First-principles data

Crystal; Space group; Method; Result
CdGa2PbAs4; I-42m; HSE06 hybrid DFT; "cell volume V 416.9 Å³; number of atoms in the cell 16"
cubic cesium tin bromide; Pm-3m, No. 221; r2SCAN+rVV10; volume of the conventional unit cell (Z = 1) 192.3 Å³
cubic RbBaAlF₆; F-43m, No. 216; r2SCAN meta-GGA; "cell volume V (Z = 4) 543.6 Å³; volume per atom 15.10 Å³"
hexagonal La₃MnBi₅; P6₃/mcm, No. 193; r2SCAN+rVV10; conventional cell volume (18 atoms) 535.1 Å³